Simulation summary

A native O interstitial (O_i) in O14P5Sb in Pnma (at the defect's most favorable μ limit) was studied in r2SCAN with HSE06 band edges, where its defect formation energy at the valence band maximum (q = +2) equals 0.53 eV, its defect formation energy at the valence band maximum (q = +1) equals 2.26 eV, its defect formation energy at the valence band maximum (q = 0) equals 3.28 eV, its defect formation energy at the valence band maximum (q = -1) equals 5.22 eV and its defect formation energy at the valence band maximum (q = -2) equals 6.36 eV. Within r2SCAN+rVV10, C4H16Cl6N2Ti in Pnnm is found to have a main component V_zz of the EFG tensor at N of 1.54 ×10²¹ V/m², an EFG asymmetry (N) of 1, an absolute value of the nuclear quadrupole coupling constant of nitrogen of 0.761 MHz, a highest ν_NQR(N) of 0.760 MHz, a main component V_zz of the EFG tensor at Ti of -0.159 ×10²¹ V/m² and an EFG asymmetry (Ti) of 0.62. Within r2SCAN+rVV10, C10H11NO8Zn in P21 is found to have a single-crystal elastic constant C46 of 2.6 GPa. Within r2SCAN+rVV10, RbAuNpS3 in Cmcm is found to have a N_V (300 K) of 7.8e+19 per cm³, a ΔE to next VB (same spin) of 0.01 eV and a ΔE to VB top of opposite spin of 0.28 eV. Within HSE06, ClF2KMn in P4/mmm is found to have a calculated E_g (direct) of 5.47 eV. Within r2SCAN+rVV10, CoPtTe4 in P2/m is found to have an interband contribution to ε_2 at 0.5 eV of 20, an interband contribution to ε_2 at 0.75 eV of 23, an interband contribution to ε_2 at 1 eV of 25, an interband contribution to ε_2 at 1.25 eV of 26, an interband contribution to ε_2 at 1.5 eV of 29 and an interband contribution to ε_2 at 2 eV of 23. AuO4Sb in Cc (calculated at 300 K) was studied in r2SCAN, where its 50% quantile of the κ_L-weighted phonon frequency distribution for a 100 nm grain size equals 77 cm⁻¹ and its 90% quantile of the κ_L-weighted phonon frequency distribution for a 100 nm grain size equals 171 cm⁻¹. Within r2SCAN, AlGa2Zr in I-4m2 is found to have a free-carrier plasma energy without interband screening of 5.07 eV, a lowest principal unscreened plasma frequency of 4.72 eV, a first (lowest) plasmon energy of 15.77 eV, a solar absorptance at zero transmittance of 47 %, a T_vis of a 10 nm film of 19 % and a width of the hyperbolic frequency range of 0.00 eV.